Calculated properties

C-type lutetium pyrosilicate, H substituting for O (H_O) (site 3 of 3), on 1 of 28 sublattice sites
functional: HSE06
lattice constant a: 6.809 Å
lattice constant b: 8.792 Å
lattice constant c: 4.724 Å
mean distance from the doped site to its nearest neighbour: 1.795 Å
change in volume per atom: -0.589 %

tetragonal SrFe₄Al₈ (I4/mmm)
functional: r²SCAN
plasma frequency: 3.88 eV
rms Fermi velocity: 4.31 ×10⁵ m/s
resistivity times mean free path: 16.2 ×10⁻¹⁶ Ω m²
lowest plasma frequency: 3.31 eV
highest plasma frequency: 4.13 eV
resistivity times mean free path along best axis: 14.8 ×10⁻¹⁶ Ω m²

trigonal barium tetragermanate (P321), As substituting for Ge (As_Ge), Wyckoff position 6g (0.15, 0.66, 0.59)
functional: HSE06
remark: The perfect crystal gains by a distortion that a defect or a carrier set off in another calculation, so it is probably unstable at 0 K, and these numbers are for the undistorted form
transition level above valence band (+1/-1): 3.84 eV
transition level below conduction band (+1/-1): 1.42 eV

trigonal KLuCr₂O₈ (P3̄m1)
functional: r²SCAN
mean electron effective mass: 2.60 electron masses

monoclinic rubidium hydroxide (P2₁/m)
functional: r²SCAN
bulk modulus: 21 GPa

monoclinic strontium dialuminate (C2/c), under uniaxial strain of +2% in the [010] direction, other dimensions fixed
functional: HSE06
computed band gap: 5.35 eV
observed: SrAl4O7 (C2/c): optical gap 5.11 eV (powder, doped with 15% Dy3+, combustion synthesis, UV absorption)

tetragonal K₅CuPoO₂ (P4/mmm), at 300 kelvin
functional: r²SCAN+rVV10
lattice thermal conductivity within one 100 nm grain (a): 1.3 W/(m K)
lattice thermal conductivity within one 100 nm grain (b): 1.3 W/(m K)
lattice thermal conductivity within one 100 nm grain (c): 1.1 W/(m K)

rhombohedral calcium titanate (R3̄), (112̄3)-oriented surface
functional: r²SCAN
surface energy: 0.98 J/m²

trigonal RbK₂GdTa₂O₈ (P3̄m1)
functional: r²SCAN
site moments (Gd): 6.86 μB

BaBe2Si2O7 (Pmn21), Ni on Be's site
functional: r²SCAN with HSE06 band edges
transition level above valence band (-1/-2): 5.92 eV
transition level below conduction band (-1/-2): 1.71 eV
transition level above valence band (-2/-4): 7.50 eV
transition level below conduction band (-2/-4): 0.13 eV

cubic ScTiCo₄ (F4̄3m)
functional: r²SCAN
interband ε2 (0.5 eV): 69
interband ε2 (0.75 eV): 65
interband ε2 (1 eV): 58
interband ε2 (1.25 eV): 42
interband ε2 (1.5 eV): 35
interband ε2 (2 eV): 25

tetragonal ordered MgS₀.₈Te₀.₂ (I4̄)
functional: WC
computed smallest direct gap: 2.776 eV